Computed values

| Compound | Space group | Functional | Mean distance from P to its 3 nearest neighbours [Å] | Mean distance from As to its 3 nearest neighbours [Å] |
|---|---|---|---|---|
| La2PtPdAsP | Cm | r2SCAN meta-GGA | 2.433 | 2.556 |